Computed values

compound & space group & theory & holes' conductivity mass on HSE06's bands [mₑ] \\
\hline
Rb3Ag3P2 & R-3m & a thermal average over PBEsol's bands (fitted to HSE06's, with spin-orbit coupling) & 1.251 \\
Al2GeSe & #122 & a thermal average over PBEsol's bands (fitted to HSE06's, with spin-orbit coupling) & 0.637 \\